Computed values

According to mBJ, InGa$_{2}$AlO$_{6}$ (R-3) has a harmonic mean of the directional hole effective masses of 2.101 mₑ.
According to DFT (LDA), Mg$_{4}$Zn$_{3}$O$_{7}$ (R-3m) (4 GPa) has a harmonic mean of the directional hole effective masses of 1.157 mₑ.